Computed values

Si4As7N (R3) by DFT-PBEsol -> cell volume (hexagonal axes, Z = 3) 602.5 Å³
Sr2ZrTiO6 (Fm-3m) by LDA+U -> cell volume V 509.2 Å³, number of formula units Z 4, volume per atom 12.73 Å³